DFT (r2SCAN) gives Ti2IrPt (P4/mmm) an energy above the convex hull of 26 meV per atom, a cohesion energy of 6.50 eV atom⁻¹, a N(EF) of 0.75 per eV per atom, a bare electronic specific heat coefficient γ of 7.08 mJ/(mol K²), a ρ of 13.23 g/cc and a formation energy with SOC of -0.946 eV atom⁻¹.